Simulation summary

formula  space group  case  functional  remark  result
rhombohedral In3Al2NAs4  R3m  -  HISS+SOC  -  calculated Eg 0.00 eV
Ag3UCl2F6  C2/m  -  r2SCAN+U  -  energy above hull (E_hull) 38 meV atom⁻¹; ρ 5.24 g/cm^3
monoclinic FeGa2Se2S2  C2  -  r²SCAN  -  bulk modulus B 45 GPa
tetragonal Y2MgPd2  P4/mbm  -  r²SCAN  -  bare intraband plasma frequency ħω_p 3.89 eV; smallest principal Drude plasma energy ħω_p 3.25 eV; energy of the lowest plasmon mode 10.86 eV; quasi-static Q_LSPR (−ε1/ε2) at 633 nm 0.44; opaque-surface solar absorptance α_sol 37 %; luminous transmittance T_lum for a 10 nm thin film 35 %
tetragonal Mg4CuGa  I422  +3% (100) biaxial strain  HSE03  -  average volume per atom 19.8 Å^3/atom
Cu2MgV2O8  P21/c  -  r2SCAN shifted to the HSE06 gap  -  direct optical absorption onset E_onset at 1 μm⁻¹ 3.43 eV; calculated absorption onset energy minus bandgap 0.04 eV; direct optical absorption onset E_onset at 10 μm⁻¹ 3.73 eV; direct optical absorption coefficient α at λ = 589 nm 0.00 per μm; η_max of an ideal 0.5 μm thick solar cell (direct transitions only) 1.5 %
Ge3As2Te6  R-3m  -  r2SCAN+rVV10  -  band gap pressure coefficient -69.3 meV/GPa; calculated band gap volume deformation potential 2.68 eV; calculated logarithmic volume derivative of the minimum direct bandgap 5.54 eV; bulk modulus of elasticity 38.7 GPa
In2O(NH)(OH)Cl  P21  -  HSE06+D3  -  calculated minimum vertical gap between the valence and conduction bands 2.77 eV; calculated band-gap energy (incl. SOC) 2.76 eV; ρ 5.18 g/cm^3; energy relative to competing phases 165 meV atom⁻¹
orthorhombic Ti2W5  Fmmm  -  GGA-PBEsol  -  average DOS within approximately ±0.2 eV of the Fermi level 0.889 states/eV per atom
tetragonal Mg2Rh5B2As  P4/mbm  -  r²SCAN  -  DOS(EF) 0.39 per eV per atom
Fe3C-type Pd3Si  -  -  r2SCAN with spin–orbit coupling  The undoped crystal's own electrons and holes change the coefficient by 10 μV/K or more up to 10²¹ per cm³ at 300 K, up to 10²¹ at 600 K and up to 10²¹ at 900 K, and the second set's often at heavier doping and lower temperature too. Those values, of which some even have their sign reversed, hang on the overlap, and on giving electrons and holes the same relaxation time  undoped Seebeck coefficient α at 300 K (scattering rate ∝ DOS) -1 uV/K; undoped Seebeck coefficient α at 600 K (scattering rate ∝ DOS) 2 uV/K; undoped Seebeck coefficient α at 900 K (scattering rate ∝ DOS) 1 uV/K
InAlSb2  R3m  interstitial Sb  HSE  -  (1+/0) level relative to the valence band maximum 0.46 eV; (1+/0) level's depth below the conduction band minimum 0.70 eV; (0/1-) level relative to the valence band maximum 0.64 eV; (0/1-) level's depth below the conduction band minimum 0.52 eV